DFT results

formula, symmetry, system, measured, method, remark, result
crystalline TaTiN2 on amorphous HfSiO4 with 4.5 O/nm² between them, -, -, -, DFT (r2SCAN), a learned potential made the glass, Φ_m of the separated electrode 5.558 eV
MgHf₂Pt₂, "P4/mbm, #127", -, -, DFT (r2SCAN), -, width of the photon-energy range with hyperbolic dispersion 0.00 eV; mean imaginary dielectric constant ε₂ due to interband transitions at wavelengths of 800 to 2500 nm 43
Mn2Ti3S8, C2/m, -, -, DFT (r2SCAN), -, C46 6.5 GPa
ZB indium monophosphide, -, O–P complex (O_P–P_In), -, hybrid DFT (HSE06), -, magnetic moment (q = +3) 0 μB; magnetic moment (q = +1) 0 μB
BaSrTa2O7, Immm, -, -, DFT (r2SCAN), -, heat of formation -3.33 eV per atom
K₂CoCr₄O₁₄·2H₂O, "P1̄, #2", -, -, r2SCAN+U, -, avg. Bader vol. (K) 20.3 Å³; avg. Bader vol. (Co) 8.9 Å³; avg. Bader vol. (Cr) 7.3 Å³; avg. Bader vol. (O) 17.2 Å³; avg. Bader vol. (H) 1.8 Å³
Np₃Se₅, "Pnma, #62", -, -, DFT (r2SCAN), -, number of electrons in occupied 6d states per Np atom 2.0; number of electrons in occupied 5f states per Np atom 4.1; centroid of the occupied Np 5f PDOS (E_VBM = 0) -0.82 eV; number of electrons in occupied 4p states per Se atom 4.4; centroid of the occupied Se 4p PDOS (E_VBM = 0) -2.75 eV
amorphous Ca55Ta31W14, -, -, -, DFT (r2SCAN), a learned potential made the glass, mass density ρ_m 5.530 g/cm^3; CN_avg 12.12; average bond distance 3.470 Å; ΔE_f 0.356 eV per atom
indium(II) selenide, "C2/m, #12", -0.5% isotropic strain within the (100) plane, unstrained InSe (hexagonal): hole mass 0.5 m_e (in the basal plane), rVV10, doubtful: it relaxed to a cell whose proportions differ from the given one's by over 8%, directionally averaged hole effective mass (harmonic mean) 0.247 m_0; energy difference ΔE with respect to the unstrained lattice 0.227 meV atom⁻¹; mean in-plane stress σ_∥ (positive = tensile) -0.263 GPa
Al2Se3, Cc, "interstitial H, in the growth that favours it most", -, r2SCAN+rVV10 with HSE06 band edges, -, formation energy at the VBM for charge state +1 0.02 eV; formation energy at the VBM for charge state -1 3.03 eV
La6PaO12, R-3, -, -, DFT (r2SCAN), -, orbital-resolved DOS at E_F for La 5d (eV⁻¹ per La atom) 0.035; orbital-resolved DOS at E_F for La 4f (eV⁻¹ per La atom) 0.082; orbital-resolved DOS at E_F for Pa 6d (eV⁻¹ per Pa atom) 0.008; orbital-resolved DOS at E_F for Pa 5f (eV⁻¹ per Pa atom) 0.10; orbital-resolved DOS at E_F for O 2p (eV⁻¹ per O atom) 0.74
YNiGe₂, "Cmcm, #63", -, -, DFT (r2SCAN), -, C11 151 GPa; C12 79.0 GPa; C13 71.6 GPa; C22 173 GPa; C23 111 GPa; C33 152 GPa
UFe₂Si₂(001) surface, "I4/mmm, #139", "U-terminated, with Si beneath and, on the other side, Si-terminated, with 2 Fe beneath", -, DFT (r2SCAN), -, average surface energy of the two slab faces 1.98 J/m^2; half the trace of the mean surface stress tensor (tensile positive) -1.3 N/m
rhombohedral molybdenum diboride, -, -, -, DFT (r2SCAN), -, root mean square electron velocity on the Fermi surface 0.67 ×10⁶ m/s; logarithmic moment ω_ln of the Eliashberg function 37 meV; α²F(ω)/ω-weighted RMS phonon energy 48 meV; electron-phonon coupling constant λ times mean square phonon energy 910 meV²; phonon energy ħω where cumulative λ(ω) reaches λ/2 29 meV; highest phonon energy ħω_max 120 meV
In₃GaAsPSb₂, "Cm, #8", -, -, HISS+SOC, -, conduction-band effective mass 0.05 m_0
Ag₃Sc₃TiS₈, "R3̄m, #166", -, -, DFT (r2SCAN), -, bulk modulus B_0 68 GPa
rocksalt germanium(II) sulfide, "Fm3̄m, #225", external pressure of 2 GPa, -, rev-vdW-DF2, doubtful, elastic stiffness constant C12 9.45 GPa; ν_H 0.209
VₓSn₁₋ₓO₂ (x = 0.5), "Pmma, #51", random solid solution, -, r2SCAN+U, -, heat of formation -2.18 eV per atom
CdIn₄P₄S, "R3m, #160", -, -, r2SCAN+rVV10, -, dE_g/dP 65.6 meV/GPa; calculated ∂E_g/∂(ln V) -4.51 eV; calculated change in the smallest direct energy gap per unit volumetric strain -4.51 eV; bulk modulus 68.8 GPa
amorphous Ge₂₅Te₂₀Se₅₅, -, -, -, r2SCAN+rVV10, a learned potential made the glass, harmonic vibrational heat capacity per unit mass at 100 K 0.201 J/(g K); harmonic vibrational heat capacity per unit mass at 150 K 0.238 J/(g K); harmonic vibrational heat capacity per unit mass at 200 K 0.256 J/(g K); harmonic vibrational heat capacity per unit mass at 250 K 0.266 J/(g K); harmonic vibrational heat capacity per unit mass at room temperature 0.272 J/(g K); harmonic vibrational heat capacity per unit mass at 400 K 0.278 J/(g K)
SrCo₃(P₂O₇)₂, "P2₁/c, #14", -, -, r2SCAN+U, -, "P rms displacement from equilibrium along a, ⟨u_a²⟩^(1/2), at 298 K 0.067 Å; rms displacement of P along the b axis at 298 K 0.071 Å; rms vibrational amplitude of phosphorus in the c direction at 298 K 0.064 Å; O rms displacement from equilibrium along a, ⟨u_a²⟩^(1/2), at 298 K 0.088 Å; rms displacement of O along the b axis at 298 K 0.089 Å; rms vibrational amplitude of oxygen in the c direction at 298 K 0.087 Å"
AlNiCu₂, "Pmm2, #25", -, -, PET-OMat-S (machine-learned potential), without LO-TO splitting, top zone-centre optical mode 312 1/cm
Y4CoSc3W4O24, Cc, -, -, r2SCAN+rVV10, -, rigidity modulus 88 GPa; Young's modulus 227 GPa
BaAl2S4, I422, -, -, r2SCAN+rVV10 shifted to the HSE06 gap, -, long-wavelength refractive index 2.05; clamped-ion dielectric permittivity ε(∞) 4.22; RI at 589 nm 2.11; static electronic birefringence 0.037; birefringence (λ = 589 nm) 0.041; Abbe number 28
RhIr2Zn, C2/m, -, -, DFT (r2SCAN), -, volume 13.9 A^3/atom
ZnPt(CN)6, Fm-3m, -, -, hybrid DFT (HSE06), -, calculated minimum direct band gap 7.14 eV; calculated electronic band gap E_g with SOC included 7.02 eV; calculated smallest same-k valence-to-conduction gap with SOC 7.02 eV
h-HfRuP(112̄1) surface, -, -, -, DFT (r2SCAN), -, specific surface energy 1.75 J/m^2
ZrCoRuSn, "F4̄3m, #216", -, -, DFT (r2SCAN), -, Co-site μ_spin magnitude (incl. SOC) 1.47 μB; Ru-site μ_spin magnitude (incl. SOC) 0.21 μB
Tl₄As₂O₇, "P3̄m1, #164", -, -, DFT (r2SCAN), -, Bader partial charge averaged over Tl sites 0.77 e; Bader partial charge averaged over As sites 2.79 e; Bader partial charge averaged over O sites -1.24 e
K₂InPuCl₈, "P2/m, #10", -, -, r2SCAN+rVV10, -, calculated energy band gap 1.10 eV
Hf2Ni6Pt, C2/m, -, -, DFT (r2SCAN), -, "optical dielectric constant (real part, 633 nm) -2.4; imaginary relative permittivity (2nk) at 633 nm 24"
ScRhCu₂, "P6₃mc, #186", -, -, DFT (r2SCAN), -, volume 15.1 A^3/atom